First-principles data

With r2SCAN, we obtain for Fe$_{4}$MoMg (F$\bar{4}$3m) an unscreened Drude plasma energy of 3.20 eV, a first (lowest) plasmon energy of 15.80 eV, a fraction of incident sunlight absorbed by an opaque specimen of 39 %, a luminous transmittance T$_{lum}$ for a 10 nm thin film of 14 % and a mean ε2 over 800–2500 nm (interband only, no Drude term) of 48.
With r2SCAN+D3, we obtain for zinc-blende gallium(III) phosphide (remark: of the electrons alone, at long wavelengths) an optical refractive index of 3.05 and a n$_{max}$ − n$_{min}$ of 0.000. When it is measured, the refractive index is 3.2 (optical region).